First-principles data

Compound & Space group & System & Functional & Remark & Result \\
\hline
Zr$_2$PtSi$_2$ & C2/m, monoclinic & - & r2SCAN & - & unscreened Drude plasma frequency ħω_p 2.88 eV; lowest principal unscreened plasma frequency 2.71 eV; lowest-energy plasmon 18.67 eV; solar absorptance α$_s$ (opaque) 47 %; visible light transmittance of a 10 nm film 24 %; width of the hyperbolic frequency range 0.00 eV \\
Al$_2$CS & P-4m2, tetragonal & missing aluminum atom, optimal growth conditions for forming the defect & r2SCAN with HSE06 band edges & further charges may be stable & formation energy for E$_F$ in the middle of the band gap 4.14 eV \\
Y$_2$MnTe$_4$ & Fd-3m, cubic & - & HSE06 & - & calculated smallest valence-to-conduction band separation at the same k-point 1.23 eV; calculated band gap with SOC 1.00 eV \\
La2CuScTe5 & Cmc21 & - & r2SCAN+rVV10 & - & occupation n_5d per La atom 1.9; occupation n_4f per La atom 0.2; mean energy of the filled lanthanum 4f states measured from the valence band edge -1.91 eV; occupation n_3d per Cu atom 9.8; mean energy of the filled copper 3d states measured from the valence band edge -2.48 eV; occupation n_3d per Sc atom 1.8 \\
thallium tribromide & C2/m, monoclinic & - & r2SCAN+rVV10 & - & calculated E$_g$ (1L) 2.21 eV; calculated E$_g$,dir (monolayer) 2.26 eV; calculated monolayer bandgap with SOC 2.08 eV \\
Na5PS4Cl2 & Amm2 & - & r2SCAN & - & formation energy per atom -1.36 eV/atom \\
Ti$_6$Rh$_7$Ga$_{16}$ & Fm-3m, cubic & - & r2SCAN & - & occupation n_4p per Ga atom 2.2; barycentre of the filled part of the Ga 4p band referenced to the Fermi energy -3.68 eV \\
MgSnO3 & R3c & at 300 K & r2SCAN & - & intragrain lattice thermal conductivity along a for a grain size of 100 nm 8.4 W/m-K; lattice contribution to the thermal conductivity along b within one grain of size 100 nm 8.4 W/m-K; κ$_L$ along c in a single 100 nm grain 9.8 W/m-K \\
K$_3$Ge$_3$Ta$_3$SiO$_{17}$ & P3m1, trigonal & - & a learned potential, on a structure that the potential relaxed and DFT didn't & - & MLIP-relaxed volume (no DFT relaxation) 10.86 Å³ per atom; E$_f$ (MLIP energy and geometry, not DFT-relaxed) -2.563 eV/atom; machine-learned force field energy above the hull of competing phases (MLFF-optimised geometry, not optimised by DFT) 104 meV per atom \\
Pd$_6$Au$_5$Te & Immm, orthorhombic & - & r2SCAN & - & ε′(633 nm) -6.8; ε$_2$ at 633 nm 18 \\
Zr$_6$FeP$_2$ & P-62m, hexagonal & - & r2SCAN & - & modulus of rigidity 64.6 GPa; Young modulus 165 GPa; Poisson's coefficient ν 0.28; mass density 6.55 g/cm^3; modulus of hydrostatic compression 123 GPa; A^U 0.24 \\
Ba$_2$CeAlS$_5$ & Cmc2$_1$, orthorhombic & - & r2SCAN+rVV10 & - & calculated smallest valence-to-conduction band separation at the same k-point 0.54 eV \\
Sr2MgSb2 & Cmc21 & Sr vacancy, site 4a at 0 0.03 0, in the growth that favours it most & r2SCAN+rVV10 with HSE06 band edges & - & formation energy in the +2 charge state with the Fermi level at the valence band maximum 2.85 eV; formation energy in the 0 charge state with the Fermi level at the valence band maximum 2.72 eV; formation energy in the -1 charge state with the Fermi level at the valence band maximum 2.77 eV; formation energy in the -2 charge state with the Fermi level at the valence band maximum 2.95 eV \\
LaPd$_2$Cu$_3$ & P6/mmm, hexagonal & - & r2SCAN & - & magnitude of e²qQ/h at the Pd site 137 MHz; highest-frequency Pd NQR line 41.1 MHz; electric field gradient V$_{zz}$ at Cu 5.29 ×10²¹ V/m²; asymmetry parameter η of the Cu EFG tensor 0.52; magnitude of e²qQ/h at the Cu site 28.1 MHz; highest-frequency Cu NQR line 14.7 MHz \\
Ba$_2$ZnAl$_2$ & Immm, orthorhombic & - & r2SCAN & - & formation energy per atom -0.22 eV/atom \\
Ti3Mo2Pt & Cmmm & - & r2SCAN & - & density of states at the Fermi energy including spin-orbit interaction 0.73 per eV per atom \\
Cu(001) on HfO2(101) (tetragonal zirconia structure) & - & - & r2SCAN+rVV10 & this method failed a lab check: a work of adhesion's change between two substrates & ideal work of separation 1.08 J/m²; adhesion energy W$_{ad}$ (capped at twice the metal's surface energy) 1.08 J/m²; contact angle (CA) 118 ° \\
V$_2$SiO$_4$ & Pmma, orthorhombic & - & r2SCAN+U & - & formation energy per atom -2.59 eV/atom \\
Li$_2$FeRh$_3$O$_8$ & R-3m, rhombohedral & - & r2SCAN+U & - & saturation magnetization 0.54 T; P(E$_F$) -96 % \\
SrSiO$_3$(100) (C2/c) covered by InN(10-10) (P6$_3$mc), fit 2 & - & - & r2SCAN+rVV10 & - & ideal work of separation 1.18 J/m²; minimum interfacial distance 2.10 Å; interface dipole potential 1.42 eV \\
NiAgCu$_3$Al$_2$ & Cm, monoclinic & - & HSE06 & - & mean atomic volume 13.1 Å³ per atom \\
KLaO$_2$(10-14) (R-3m) covered by Bi$_2$In$_4$S$_9$(001) (P2$_1$/m) & - & - & r2SCAN+rVV10 & - & ideal work of separation 0.734 J/m²; minimum interfacial distance 2.25 Å; interface dipole potential 1.93 eV \\
Sc$_3$Si$_5$ on Si(001), with interfacial Ba & - & - & r2SCAN & - & interfacial energy γ 0.87 J/m² \\
Ta$_2$PtSe$_7$ & C2/m, monoclinic & valence-band holes & r2SCAN+SOC & The undoped crystal's own electrons and holes change the coefficient by 10 μV/K or more up to 10²⁰ per cm³ at 300 K, up to 10²¹ at 600 K and up to 10²¹ at 900 K, and the second set's often at heavier doping and lower temperature too. Those values, of which some even have their sign reversed, hang on the overlap, and on giving electrons and holes the same relaxation time. r2SCAN can close a real gap. HSE06 gives these bands no gap & thermopower at 600 K for a doping level of 1e+18 cm⁻³ -11 μV/K; thermopower at 600 K for a doping level of 1e+19 cm⁻³ -11 μV/K; thermopower at 600 K for a doping level of 1e+20 cm⁻³ -10 μV/K; thermopower at 600 K for a doping level of 1e+21 cm⁻³ 39 μV/K \\
Cd$_2$Zn$_3$S$_2$Te$_3$ & R3m, rhombohedral & under an applied pressure of 0.5 GPa & HSE06 & - & mean atomic volume 27.3 Å³ per atom \\
KInS$_2$ & R-3m, rhombohedral & - & r2SCAN & - & mean energy of the filled sulfur 3p states measured from the valence band edge -1.47 eV \\
NbVB$_8$ & C2/m, monoclinic & under an applied pressure of 6 GPa & r2SCAN & - & DOS within ~0.2 eV of E$_F$ 0.304 states/eV per atom \\
FeCrO$_3$ & R-3, rhombohedral & - & r2SCAN+U & - & formation energy per atom -2.03 eV/atom \\
C$_{12}$H$_8$MoN$_2$O$_4$Zn & P2$_1$/m, monoclinic & - & r2SCAN+rVV10 & - & pressure coefficient of the band gap dE_g/dP -182 meV/GPa; calculated slope of E$_g$ versus the natural logarithm of volume 3.84 eV; calculated change in the smallest direct energy gap per unit volumetric strain 3.04 eV; modulus of hydrostatic compression 21.1 GPa \\
lithium hafnate & C2/c, monoclinic & valence-band holes & r2SCAN+SOC & - & thermopower at 600 K for a doping level of 1e+18 cm⁻³ 769 μV/K; thermopower at 600 K for a doping level of 1e+19 cm⁻³ 571 μV/K; thermopower at 600 K for a doping level of 1e+20 cm⁻³ 378 μV/K; thermopower at 600 K for a doping level of 1e+21 cm⁻³ 211 μV/K \\
Pm$_2$RhSi$_3$ & P6/mmm, hexagonal & - & r2SCAN & 4f levels left out & calculated band gap E$_g$ 0.00 eV \\
ZnGa2O4 & I41/amd & Pd substituting for Ga, 1 in 8 & HSE06 & doubtful: it includes the strain energy of another functional's geometry & substitutional energy 4.55 eV \\